First-principles data

r2SCANh run on strontium gallium oxide SrGa4O7 (space group C2/c) finished: unit cell volume (Z = 4) = 678.7 Å³
HSE06 run on intermetallic YCu2Ga2 (space group I4/mmm) finished: unit cell volume (Z = 2) = 172.1 Å³